Calculated properties

B$_4$PAsSb$_2$ (space group Pmm2, No. 25) by HLE17 -> electron band mass 0.38 m_0
ZnMg3SeTe2S (space group Pm) by r²SCAN -> electron band mass 0.21 m_0
ZnMgCd$_6$S$_8$ (space group Pm, No. 6) by BLYP -> electron band mass 0.16 m_0
C7H3F2N (space group P21/m) by HSE06+D3(BJ) -> electron band mass 2.39 m_0
Gd3UO4Br4 (space group Amm2) by r2SCAN+rVV10 -> electron band mass 42.00 m_0
RhNiAc$_2$O$_6$ (space group P2$_1$/c, No. 14) by r2SCAN+U -> electron band mass 15.00 m_0
MnTl$_2$CsBr$_5$ (space group I4/mcm, No. 140) by r2SCAN+U+rVV10 -> electron band mass 0.97 m_0
AlVO$_3$ (space group P2$_1$/m, No. 11) by vdW-DF2 (remark: not the ground state; doubtful: the gap is so narrow that the bands may be inverted) -> electron band mass 1.67 m_0
PbCs$_2$Br$_4$ (space group C2/m, No. 12) by PBEsol (remark: doubtful) -> electron band mass 0.63 m_0
Sr$_6$ScAlB$_6$O$_{18}$ (space group R$\bar{3}$, No. 148) by r²SCAN -> electron band mass 40.00 m_0
VNO2Cl6 (space group Cmmm) by r2SCAN+D3(BJ) (remark: doubtful) -> electron band mass 4.63 m_0
CsRb2GaF6 (space group P-1) by WC -> electron band mass 0.49 m_0
CrAlZnO$_4$ (space group Imma, No. 74) by r2SCAN+U -> electron band mass 1.50 m_0
HgZnCd$_4$Te$_6$ (space group P1, No. 1) by r²SCAN -> electron band mass 0.07 m_0
C40 CrSi2 (space group P6222) by r²SCAN -> electron band mass 1.00 m_0 [expt.: electron mass 20.2 m_e (C40, density-of-states)]
Zn$_3$PAt$_3$ (space group Pm, No. 6) by r2SCAN+rVV10 -> electron band mass 0.14 m_0